Computed values

With r2SCAN, we obtain for Ca3 In2 Zn1 in No. 65 a bulk resistivity times mean free path along the axis where the product is largest of 12.8 ×10⁻¹⁶ Ω m².

Calculations on Ir1 Si1 Ti1 in No. 62 with MGGAC yield an electronic DOS in a window of about ±0.4 eV centered on the Fermi energy of 0.595 states/eV per atom.

Calculations on As1 B2 P1 in No. 115 (at 12 GPa) with SOGGA11 yield a lowest zone-center optical phonon frequency (negative if imaginary) of 230.2 cm-1.

Calculations on Mn1 S1 Se4 Zn4 in No. 44 with r2SCAN and PBEsol+U yield an elastic modulus c$_{44}$ of 36.7 GPa, an elastic modulus c$_{55}$ of 37.1 GPa and an elastic modulus c$_{66}$ of 16.4 GPa.

Calculations on Ge2 Nb3 Ti3 in No. 155 with r2SCAN yield a slope of ln(magnetic moment) vs. ln(volume) of 2.89 and a bulk modulus under hydrostatic loading of 155 GPa.

With r2SCAN, we obtain for the (20-1) facet of Cr1 Ga3 N3 V5 in No. 12 a surface energy γ of 1.78 J m⁻².

With r2SCAN + spin-orbit coupling, we obtain for Cr2 Mo1 O8 in No. 35 an orbital magnetic moment of chromium with spins along the a axis of -0.011 Bohr magnetons and a m$_{orb}$(Cr) for M ∥ b of -0.010 Bohr magnetons.

Calculations on Mo1 Ru2 Ti3 in No. 123 with MS0 yield an electronic DOS in a window of about ±0.4 eV centered on the Fermi energy of 0.651 states/eV per atom.

Calculations on CaSb2O4 in P42/mbc with r2SCAN shifted to the HSE06 gap yield a refractive index extrapolated to infinite wavelength of 1.94, a high-frequency dielectric constant ε$_{∞}$ of 3.78, a refractive index at 589 nm of 2.01, a zero-frequency electronic birefringence Δn(0) of 0.079, a birefringence Δn at 589 nm of 0.090 and an Abbe no. of 20.

With HSE06 + spin-orbit coupling, we obtain for holes in Bi2 Ge3 S6 in No. 12 a Seebeck coefficient at 300 K and a carrier concentration of 1e+18 cm⁻³ of 353 uV/K, a Seebeck coefficient at 300 K and a carrier concentration of 1e+19 cm⁻³ of 187 uV/K and a Seebeck coefficient at 300 K and a carrier concentration of 1e+20 cm⁻³ of 115 uV/K.

Calculations on Ni2TaGa in Fm-3m with r2SCAN yield a 400–700 nm absorption cross section per volume of a sphere in water in the small-particle limit of 9.3 μm²/μm³ and a 700–1350 nm absorption cross section per volume of a sphere in water in the small-particle limit of 7.1 μm²/μm³.

With r2SCAN with HSE06 band edges, we obtain for a Cd vacancy (V$_{Cd}$) in ordered Cd$_{0.25}$Zn$_{0.75}$O in No. 31 a zero-phonon line for electron capture in charge state -1 of 0.77 eV, a relaxation energy for electron capture in charge state -1 of 0.45 eV, an average vibrational quantum for electron capture by a centre of charge -1 of 49 meV, a lower-bound estimate of the Huang–Rhys parameter S for electron trapping in charge state -1 of 9.3 and a classical electron capture barrier for charge state -1 of 0.06 eV.